DFT results

r2SCAN+rVV10 gives Lu2O3 (100) with a Ta2Se (001) overlayer a minimum distance across the interface d_min of 1.97 Å and an interfacial dipole of 0.26 eV.
r2SCAN+rVV10 gives SrMg2Sb2 (0001) with a Pm (0001) overlayer a minimum distance across the interface d_min of 3.11 Å and an interfacial dipole of 0.24 eV.
r2SCAN+rVV10 predicts that P63/mmc Nb4AlC3(0001) on Fm-3m SrCl2(111) has a minimum distance across the interface d_min of 2.66 Å and an interfacial dipole of 1.25 eV.
r2SCAN+rVV10 predicts that R-3c Ga2O3(10-11) on P42/mnm GeO2(101) has a minimum distance across the interface d_min of 1.90 Å.
r2SCAN+rVV10 gives Pm-3m Pd3Sn(100) on I4/mmm Ca4Sb2O(001) a minimum distance across the interface d_min of 2.63 Å and an interfacial dipole of 1.73 eV.
r2SCAN+rVV10 predicts that I41/amd Sn(110) on I4/mmm Rb2HgO2(001) has a minimum distance across the interface d_min of 2.12 Å and an interfacial dipole of 2.80 eV.
r2SCAN+rVV10 gives I4/mcm V5Si3(100) on Fm-3m MgO(100) a minimum distance across the interface d_min of 2.15 Å and an interfacial dipole of 2.13 eV.
r2SCAN+rVV10 gives I41md TaP(001) on Im-3m W(110), fit 2 a minimum distance across the interface d_min of 2.62 Å.